Calculated properties

Formula  Space group  Functional  Calculated smallest vertical gap relative to the band gap E_g, both from DD-RSH-CAM [eV]
Y2Zr8O19  P-4m2  DD-RSH-CAM with spin-orbit coupling  0.12
B₂O₃-I  -  DD-RSH-CAM  0.27
Cd₂SnSiAs₄  I-4  DD-RSH-CAM with spin-orbit coupling  0.00
Ag₂GeS₃  Cmc2₁  DD-RSH-CAM with spin-orbit coupling  0.17
CsSnIO₆  P312  DD-RSH-CAM with spin-orbit coupling  0.16
ordered Mg₀.₇₅Hg₀.₂₅Te  I-42m  DD-RSH-CAM with spin-orbit coupling  0.00
Ga₂O₃  I4/m  DD-RSH-CAM with spin-orbit coupling  0.02